First-principles data

GGA-PBEsol gives Ni3 S2 Y2 (R-3m) a unit cell volume (hexagonal axes, 21 atoms) of 343.3 Å³.

r2SCAN meta-GGA predicts that Al1 Cu1 (Pm-3m) has a unit cell volume of 25.85 Å³ and a number of atoms in the cell of 2.

SevenNet-0 (machine-learned potential) predicts that CsRb3F2Br2 (I4/mmm) has a unit cell volume of 571.1 Å³, a number of atoms in the cell of 16 and a volume per atom of 35.69 Å³.

GGA-PBEsol gives Cu1 In1 N2 Ti4 (P-6m2) a unit cell volume (8 atoms) of 104.6 Å³.

GGA-PBE gives Ge1 O12 Si4 Sn1 (C2) a unit cell volume (36 atoms) of 429.9 Å³.

r2SCAN+rVV10 gives Ba1 Ca5 Te6 (C2/m) a unit cell volume (24 atoms) of 811.7 Å³.

r2SCAN meta-GGA gives V6Co5Ge5 (I-4) a unit cell volume (Z = 2) of 429.1 Å³.

r2SCAN meta-GGA gives Mg2 N3 Nb1 (Cc) a unit cell volume of 252.7 Å³ and a number of formula units Z of 4.

r2SCAN meta-GGA gives Co1 Tl2 (Fddd) a unit cell volume of 1008 Å³ and a number of formula units Z of 16.

r2SCAN meta-GGA gives C2 P2 Ta3 Ti1 (P3m1) a unit cell volume of 105.8 Å³, a number of atoms in the cell of 8 and a volume per atom of 13.23 Å³.

r2SCAN meta-GGA predicts that Li1 Mg1 Pd1 Sn1 (F-43m) has a unit cell volume (Z = 4) of 271.2 Å³.

vdW-DF2 predicts that B1 HoN has a unit cell volume of 122.6 Å³ and a number of atoms in the cell of 8.

HISS gives Cd1 O3 Sn1 (Cmcm) a unit cell volume (Z = 4) of 235.3 Å³.

r2SCAN+rVV10 gives Ba2 Bi1 O5 Rh1 (Ima2) a unit cell volume of 579.6 Å³ and a number of formula units Z of 4.

r2SCAN+SOC predicts that Hg4 S1 Se2 Te1 (C2/m) has a unit cell volume (16 atoms) of 385.8 Å³ and a volume per atom of 24.11 Å³.

r2SCAN meta-GGA gives pyrite-type SnO2 (Pa-3) a unit cell volume (12 atoms) of 132.5 Å³.